Computed values

formula & space group & functional & result \\
\hline
AlBN$_{2}$ & Pmc2$_{1}$, No. 26 & DFT (LDA) & unit-cell volume 62.66 Å³; number of atoms in the cell 8; volume per atom 7.833 Å³ \\
ordered BeTe$_{0.5}$Se$_{0.5}$ & P-4m2, No. 115 & DFT (LDA) & unit-cell volume (4 atoms) 75.50 Å³ \\
NiPt$_{3}$Si$_{8}$ & Pm-3m, No. 221 & LAK & unit-cell volume 184.8 Å³; number of atoms in the cell 12; volume per atom 15.40 Å³ \\
Pt(O$_{2}$)F$_{6}$ & P-1, No. 2 & DFT (r2SCAN) & unit-cell volume (9 atoms) 126.5 Å³; volume per atom 14.05 Å³ \\
Ba8CaAg3Bi4O24 & Pm-3m & r²SCAN+rVV10 & unit-cell volume 600.4 Å³; number of formula units Z 1 \\
ScAlN$_{2}$ & Pca2$_{1}$, No. 29 & DFT (LDA) & unit-cell volume 181.4 Å³; number of formula units Z 4; volume per atom 11.34 Å³ \\
Zr$_{3}$AlN & Cmcm, No. 63 & DFT-PBEsol & unit-cell volume 341.5 Å³; number of formula units Z 4 \\
FeCoNiAl & P4mm, No. 99 & MACE-MPA-0 (machine-learned potential) & unit-cell volume 47.40 Å³; number of atoms in the cell 4 \\
SrIn$_{2}$I$_{4}$ & C2/m, No. 12 & PET-MAD-S 1.6 (machine-learned potential) & unit-cell volume 614.7 Å³; number of formula units Z 2; volume per atom 43.91 Å³ \\
TaNbW$_{2}$BC & P1, No. 1 & PET-OMat-S (machine-learned potential) & unit-cell volume 163.0 Å³; number of formula units Z 2 \\
RbIn$_{3}$O$_{5}$ & Pnma, No. 62 & r²SCANh & unit-cell volume 542.5 Å³; number of atoms in the cell 36; volume per atom 15.07 Å³ \\
MnCoPt2 & I-4m2 & r²SCAN+rVV10 & unit-cell volume (8 atoms) 111.7 Å³ \\
RhGe$_{2}$Se$_{6}$ & P-31m, No. 162 & DFT (r2SCAN) & unit-cell volume (9 atoms) 198.0 Å³ \\
BaAg2S2 & I4/mmm & DFT (LDA) & unit-cell volume 209.6 Å³; number of formula units Z 2; volume per atom 20.96 Å³ \\
Ba$_{3}$LaCr$_{2}$O$_{8}$ & Amm2, No. 38 & PBE+U & unit-cell volume (Z = 2) 415.5 Å³; volume per atom 14.84 Å³ \\
Ge$_{2}$As$_{2}$Se$_{5}$ & P-3m1, No. 164 & vdW-DF-cx & unit-cell volume (Z = 1) 199.6 Å³ \\